formula; space group; theory; result
ordered Sn0.125Si0.875; P-4m2; vdW-DF-cx; unit cell volume (8 atoms) 177.7 Å³
Cs2SrSnI6; P21/c; r2SCAN+rVV10; "volume of the conventional unit cell 903.0 Å³; number of atoms in the cell 20"